First-principles data

Formula	Symmetry	Case	Theory	Remark	Result
L1₁-ordered PtCu	-	-	DFT-LDA	-	average DOS within approximately ±0.2 eV of the Fermi level 0.412 states/eV per atom; mean carrier speed at the Fermi energy 7.575 10⁵ m/s
Ag4NiIn3	P2/m, No. 10	+2% biaxial strain parallel to (100)	WC	-	average DOS within approximately ±0.2 eV of the Fermi level 0.357 states/eV per atom
Mg3Hf2	R-3m	-	MS0	-	average DOS within approximately ±0.2 eV of the Fermi level 0.516 states/eV per atom
SnGeSi	P-3m1, No. 164	+1.5% biaxial strain parallel to (0001)	rSCAN	-	average DOS within approximately ±0.2 eV of the Fermi level 0.031 states/eV per atom
CoRhCl6	R-3	at 6 GPa	r2SCAN+SOC	doubtful: the run may have ended in a false, metastable or unconverged electronic or spin state	average DOS within approximately ±0.2 eV of the Fermi level 0.678 states/eV per atom; largest atomic spin magnetic moment 2.588 μ_B; max. abs. orbital moment on a single atom 0.078 μ_B
CoTe5	P2/m, No. 10	-	DFT-LDA	-	average DOS within approximately ±0.2 eV of the Fermi level 0.625 states/eV per atom
PdIn	Pm-3m, No. 221	-1.6% axial strain in the [110] direction	r2SCAN meta-GGA	-	average DOS within approximately ±0.2 eV of the Fermi level 0.308 states/eV per atom; mean carrier speed at the Fermi energy 11.23 10⁵ m/s; strain energy per atom 1.061 meV per atom; σ (uniaxial, tension positive) -1.661 GPa
L12 PdCu3	Pm-3m	+2% uniaxial strain along [001], other dimensions held	vdW-DF	-	average DOS within approximately ±0.2 eV of the Fermi level 0.353 states/eV per atom; mean carrier speed at the Fermi energy 7.503 10⁵ m/s
Ta3MoSnP3	Amm2	on the lattice of Ta3MoAsP3	HSE06 hybrid DFT	-	average DOS within approximately ±0.2 eV of the Fermi level 0.293 states/eV per atom
CoTi2Se4	-	(110) film, about 10 Å thick	DFT (PBEsol)	-	average DOS within approximately ±0.2 eV of the Fermi level 0.582 states/eV per atom; spin polarisation of the electronic states near the Fermi level -21.57 %; largest atomic spin magnetic moment 0.813 μ_B
CuAl3	P4/nmm, No. 129	with the lattice vectors of AgAl3	HSE06 hybrid DFT	doubtful: differences from other cells or methods may come from unequal k-meshes, smearings or other settings	average DOS within approximately ±0.2 eV of the Fermi level 0.297 states/eV per atom
ScZn2	P6/mmm	-1% biaxial strain in the (0001) plane	OFR2	-	average DOS within approximately ±0.2 eV of the Fermi level 0.612 states/eV per atom; mean carrier speed at the Fermi energy 5.085 10⁵ m/s; strain energy per atom 1.917 meV per atom; half-trace of the in-plane stress tensor (compression negative) -2.185 GPa
In3GaAs3P	P4/mmm	+2.4% biaxial strain in the (001) plane, other dimensions held	r2SCAN meta-GGA	-	average DOS within approximately ±0.2 eV of the Fermi level 0.562 states/eV per atom; strain energy per atom 13.46 meV per atom; half-trace of the in-plane stress tensor (compression negative) 3.929 GPa
CrRhAu	P4/nmm, No. 129	-	DFT (PBEsol)	not the ground state; doubtful	average DOS within approximately ±0.2 eV of the Fermi level 1.074 states/eV per atom
indium antimonide	P6_3/mmc, No. 194	-	SCAN	-	average DOS within approximately ±0.2 eV of the Fermi level 0.492 states/eV per atom; mean carrier speed at the Fermi energy 8.245 10⁵ m/s
Si7C	Pm, No. 6	with the lattice vectors of Ge7C	LDA (VWN)	-	average DOS within approximately ±0.2 eV of the Fermi level 0.066 states/eV per atom
PdTe2	P-3m1	-1.5% biaxial strain in the (10-10) plane	DFT (PBEsol)	-	average DOS within approximately ±0.2 eV of the Fermi level 0.500 states/eV per atom; mean carrier speed at the Fermi energy 6.491 10⁵ m/s; strain energy per atom 2.773 meV per atom; half-trace of the in-plane stress tensor (compression negative) -1.391 GPa
Ti4GaC2S	P-6m2, No. 187	-	DFT (PBEsol)	-	average DOS within approximately ±0.2 eV of the Fermi level 0.287 states/eV per atom; Hill-averaged shear modulus G_H 130.8 GPa; modulus of elasticity (Hill average) 311.1 GPa; elastic constant C11 342.7 GPa; elastic constant C12 76.95 GPa; elastic constant C13 87.20 GPa
LuPt3Ge	P4mm, No. 99	-	HSE12s	-	average DOS within approximately ±0.2 eV of the Fermi level 0.314 states/eV per atom
CaZnGe	P-62m, No. 189	(10-10)-oriented surface, 6.0-Å-thick slab	r2SCAN meta-GGA	-	average DOS within approximately ±0.2 eV of the Fermi level 0.696 states/eV per atom
NbMo2	Cmcm, No. 63	at p = 2 GPa	HSE06 hybrid DFT	-	average DOS within approximately ±0.2 eV of the Fermi level 0.385 states/eV per atom
Ba2Cu3S5	Cmmm, No. 65	+3% biaxial strain parallel to (001)	HSE06 hybrid DFT	-	average DOS within approximately ±0.2 eV of the Fermi level 0.218 states/eV per atom; strain energy per atom 18.06 meV per atom; half-trace of the in-plane stress tensor (compression negative) 3.730 GPa
PdAgZn2	Fm-3m, No. 225	-	AM05	-	average DOS within approximately ±0.2 eV of the Fermi level 0.296 states/eV per atom; mean carrier speed at the Fermi energy 11.83 10⁵ m/s
TaCo4Cu	F-43m, No. 216	-	r2SCAN meta-GGA	-	average DOS within approximately ±0.2 eV of the Fermi level 0.988 states/eV per atom; spin polarisation of the electronic states near the Fermi level -60.15 %; largest atomic spin magnetic moment 1.693 μ_B